Formula	Symmetry	Method	Resistivity times mean free path, ρλ (in the basal plane) [10⁻¹⁶ Ω m²]	Resistivity times mean free path, ρλ (along c) [10⁻¹⁶ Ω m²]	Poisson's ratio (Hill average)
LaScPd₂Ga₂	P-3m1, #164	DFT (PBEsol)	16.52	13.77	0.400